Simulation summary

At the DFT-HSE06 level, monoclinic GaLiO4V [C2/m] shows a theoretical minimum direct band gap of 2.65 eV.
According to CCSD(T) embedded in RPA+, migration of the silicon interstitial in gallium phosphide (q=0) (remark: The region's orbitals weren't clearly set apart from the rest in both structures, so the two regions may not be alike) has an activation energy for 3D migration of 0.94 eV.